First-principles data

Compound  Symmetry  Functional  Result
Lu₂Pd₂Si  No. 127  DFT (PBEsol)  cell volume V (Z = 2) 189.5 Å³; volume per atom 18.95 Å³
Y4Ru2Ag  R-3m  DFT (PBEsol)  cell volume V (hexagonal axes) 469.6 Å³; number of atoms in the cell 21
Ho₂Fe₁₇C  No. 12  DFT (PBE)  cell volume V (Z = 2) 517.6 Å³; volume per atom 12.94 Å³
Mo₃N₂  No. 167  rev-vdW-DF2  cell volume V (hexagonal axes, Z = 6) 340.2 Å³
Ag₃Hg₃Sn₂  No. 25  PET-OMAD-S (machine-learned potential)  cell volume V 166.6 Å³; number of formula units Z 1; volume per atom 20.83 Å³
epsilon-dititanium nitride  -  MACE-MPA-0 (machine-learned potential)  cell volume V 73.85 Å³; number of formula units Z 2
MoSi2P4  P63/mmc  r2SCAN+rVV10  cell volume V (Z = 2) 260.5 Å³
CaMg2Sb2  P-3m1  vdW-DF2  cell volume V 151.6 Å³; number of formula units Z 1
Sc₆TeSe  No. 38  PET-OMAD-S (machine-learned potential)  cell volume V 346.4 Å³; number of formula units Z 2
Mg₃Pt₅  No. 65  r2SCAN+rVV10  cell volume V 242.7 Å³; number of atoms in the cell 16
Ta8Co3C  P422  r2SCAN+rVV10  cell volume V 175.5 Å³; number of atoms in the cell 12
ramsdellite titanium dioxide  No. 62  MACE-MPA-0 (machine-learned potential)  cell volume V 142.9 Å³; number of formula units Z 4
GeS₂ (germanium disulfide)  No. 122  DFT (PBEsol)  cell volume V (Z = 4) 280.4 Å³
Pr₄Co₅P₅  No. 63  DFT (PBE)  cell volume V (56 atoms) 962.1 Å³; volume per atom 17.18 Å³
CoCuAl₄  No. 166  DFT (PBEsol)  cell volume V (hexagonal axes, 18 atoms) 274.1 Å³; volume per atom 15.23 Å³
ScZrBi  I4/mmm  PET-OMAD-S (machine-learned potential)  cell volume V (12 atoms) 281.1 Å³
AcGe₃  No. 139  DFT (r2SCAN)  cell volume V (Z = 8) 747.8 Å³; volume per atom 23.37 Å³
ordered Rb₀.₂K₀.₈Cl  No. 47  r2SCAN+rVV10  cell volume V 1734 Å³; number of atoms in the cell 50
In₂AlAs₃  No. 44  DFT (PBEsol)  cell volume V 315.4 Å³; number of formula units Z 2
C₇H₁₆F₃NO₃S  No. 2  HSE06+D3  cell volume V 582.4 Å³; number of formula units Z 2
Sc₂AgZn₁₆  No. 160  DFT (r2SCAN)  cell volume V (hexagonal axes, 57 atoms) 859.0 Å³; volume per atom 15.07 Å³
Ba2Pt2Au2BiAsSb2  Pm  SOGGA11  cell volume V 251.3 Å³; number of atoms in the cell 10
rock salt lanthanum nitride  No. 225  MACE-MPA-0 (machine-learned potential)  cell volume V (Z = 4) 149.0 Å³
ZnCdAl₄O₈  No. 12  DFT (r2SCAN)  cell volume V 280.4 Å³; number of formula units Z 2